| Compound | Symmetry | Case | Functional | Largest lasting moment of a d shell in the paramagnet [μB] | Largest instantaneous moment of a d shell [μB] |
|---|---|---|---|---|---|
| Pt7Ni | Fm-3m | +1% biaxial strain in the (001) plane | PBEsol+DMFT | 0.806 | 1.058 |